DFT results

Q: What does rev-vdW-DF2 give for tetragonal SrSc2S4 (I422)?
A: The unit cell volume (Z = 2) is 358.4 Å³.

Task: estimate the r²SCAN result for triclinic LiCaLu31O46 (P1).
Answer: volume of the unit cell (79 atoms) 1119 Å³

Q: What does HSE give for rhombohedral Ba2LuBiO6 (R-3)?
A: The cell volume (hexagonal axes) is 464.1 Å³, the number of atoms in the cell is 30 and the volume per atom is 15.47 Å³.

Task: estimate the r²SCAN result for BaCo4Pt2 (P-3).
Answer: unit cell volume (Z = 8) 997.9 Å³